Computed values

Within r2SCAN, ScZrN [P-6m2] is found to have a DOS at the Fermi level of 0.31 per eV per atom. SrLaFe3O7 [Cmm2] was studied in r2SCAN+U, where its G equals 36 GPa and its modulus of elasticity in tension equals 96 GPa. SnNb2O5 [Pc] was studied in r2SCAN+rVV10, where its net spin moment equals 0.00 Bohr magnetons per atom. CsBiSSe [R3m] ((0001) in-plane biaxial strain of -1.6%) was studied in r2SCAN, where its m_e* equals 0.23 m_0. Within r2SCAN+U+rVV10, MnOCl (manganese(III) oxychloride) [P21/m] is found to have a hole effective mass along a direction 21° from [10−1] of 0.98 m_0, an effective hole mass parallel to b of 3.0 m_0 and a hole effective mass along a direction 22° from [101] of 18 m_0. Within r2SCAN with HSE06 band edges, C on the Si site in 6H-silicon carbide [P63mc] (growth environment in which the defect forms most readily, lattice site 2b (1/3, 2/3, 0.83)) is found to have a formation energy with the Fermi level at midgap of 3.24 eV. Ti3Nb3Sn2 [Pmm2] was studied in r2SCAN, where its Ti 3d contribution to N(E_F) in states per eV per Ti atom equals 1.34, its Nb 4d contribution to N(E_F) in states per eV per Nb atom equals 1.19, its Sn 5s contribution to N(E_F) in states per eV per Sn atom equals 0.022 and its Sn 5p contribution to N(E_F) in states per eV per Sn atom equals 0.24. Fe2Al3 [I4/mmm] was studied in r2SCAN (remark: The state that began with all its spins parallel has lost its moments, and lies 38 meV per spin above this order in r2SCAN, which is far less than parallel spins do in the model. So its spins don't follow the model, and none of these values can be relied on), where its critical temperature for antiferromagnetic order equals 286 K, its magnetic transition temperature from mean-field theory (MFT) equals 690 K, its paramagnetic Curie–Weiss temperature equals -1260 K, its magnon bandwidth equals 332 meV and its fastest spin-wave speed equals 100 km/s.